Computed values

We ran anisotropic Eliashberg theory in PBEsol on Ba₃Bi₄O₁₂ (Im3̄, #204) and found that its superconducting temperature by anisotropic Eliashberg theory is 1.9 K.